Computed values

When VNb2Te4Se2 in P3m1, #156 is calculated with r2SCAN+rVV10, the energy above hull (E_hull) is 141 meV/atom, the cohesive energy is 4.35 eV/atom, the total DOS at the Fermi energy is 0.38 per eV per atom, the γ_bare is 8.01 mJ/(mol K²), the ρ is 6.45 g/cm³ and the energy of formation including the spin-orbit interaction is -0.585 eV/atom. When Zn4VTi in F-43m, #216 (double counting: fixed, bands: r2scan, kelvin: 600) is calculated with r2SCAN+DMFT at 600 K with a fixed double counting, the DMFT magnetic-ion character of the band-edge states (lesser of the two edge values, 0 if there is no gap or a broad band defines it) is 0.00 % and the electronic heat capacity coefficient by DMFT is 27.0 mJ/(mol K²). When AlIrCoTi in Pmmm, #47 (same cell size and shape as TiCoNiAl) is calculated with PBEsol+DMFT, the Sommerfeld coefficient γ is 10.324 mJ/(mol K²). When ErKTe2 in R-3m, #166 is calculated with r2SCAN+rVV10, the Cv (T = 50 K) is 52.4 J/(mol K), the Cv (T = 100 K) is 82.8 J/(mol K), the Cv (T = 200 K) is 95.2 J/(mol K), the Cv (T = 298 K) is 97.6 J/(mol K), the Cv (T = 600 K) is 99.2 J/(mol K) and the Cv (T = 1000 K) is 99.6 J/(mol K). When amorphous Zn56Ge24In20 oxide is calculated with r2SCAN+rVV10 (remark: a learned potential made the glass), the phonon entropy at room temperature is 2.65 k_B per atom and the ZPE is 64.3 meV/atom. When Co2Al3 in P-3m1 (double counting: fixed, bands: pbesol, kelvin: 600) is calculated with PBEsol+DMFT at 600 K with a fixed double counting, the DMFT magnetic-ion character of the band-edge states (lesser of the two edge values, 0 if there is no gap or a broad band defines it) is 0.00 % and the electronic heat capacity coefficient by DMFT is 13.90 mJ/(mol K²). When Ba3Au2In7 in R-3m is calculated with DFT-r2SCAN, the energy above hull (E_hull) is 80 meV/atom, the cohesive energy is 3.04 eV/atom, the total DOS at the Fermi energy is 0.50 per eV per atom, the γ_bare is 14.0 mJ/(mol K²), the ρ is 7.84 g/cm³ and the energy of formation including the spin-orbit interaction is -0.564 eV/atom. When Zr4TaGa3 in I4/mcm is calculated with DFT-r2SCAN, the energy above hull (E_hull) is 8 meV/atom, the cohesive energy is 5.47 eV/atom, the total DOS at the Fermi energy is 0.65 per eV per atom, the γ_bare is 12.32 mJ/(mol K²), the ρ is 8.12 g/cm³ and the energy of formation including the spin-orbit interaction is -0.562 eV/atom.